DFT results

With r²SCAN+rVV10, we obtain for C₁₀H₇F₂N₃O in #2 a 45 component of the elastic stiffness tensor in Voigt notation of 1.5 GPa, a 46 component of the elastic stiffness tensor in Voigt notation of -2.5 GPa and a 56 component of the elastic stiffness tensor in Voigt notation of -1.2 GPa.